DFT results

tetragonal LaCrN2H (P4/mmm) / r2SCAN / unit cell volume: 54.45 Å³ / number of atoms in the cell: 5
Mn2FePb (P4/mmm) / vdW-DF-cx / conventional cell volume (Z = 1): 58.60 Å³